monoclinic GdNi₂Al₅ (C2/m) was studied in PBEsol+DMFT (remark: doubtful: differences from other cells or methods may come from unequal k-meshes, smearings or other settings), where its Sommerfeld constant equals 6.344 mJ/(mol K²).

orthorhombic CsIO₄ (Pnma) was studied in r²SCAN, where its molar heat capacity at constant volume at 50 K equals 57.0 J/(mol K), its molar heat capacity at constant volume at 100 K equals 81.0 J/(mol K), its molar heat capacity at constant volume at 200 K equals 105.6 J/(mol K), its molar heat capacity at constant volume at 298 K equals 119.4 J/(mol K), its molar heat capacity at constant volume at 600 K equals 138.6 J/(mol K) and its molar heat capacity at constant volume at 1000 K equals 145.2 J/(mol K).

Zr2Cu2GeSiAs2 (P-4m2) was studied in r²SCAN, where its energy above the hull (EAH) equals 24 meV per atom, its E_coh equals 4.85 eV per atom, its D(E_F) equals 0.15 per eV per atom, its γ_band equals 2.80 mJ/(mol K²) and its density ρ equals 7.09 g cm⁻³.

Within r²SCAN, tetragonal Mg₂HgCdS₄ (I-42m) is found to have a molar heat capacity at constant volume at 50 K of 56.0 J/(mol K), a molar heat capacity at constant volume at 100 K of 106.4 J/(mol K), a molar heat capacity at constant volume at 200 K of 161.6 J/(mol K), a molar heat capacity at constant volume at 298 K of 180.8 J/(mol K), a molar heat capacity at constant volume at 600 K of 194.4 J/(mol K) and a molar heat capacity at constant volume at 1000 K of 197.6 J/(mol K).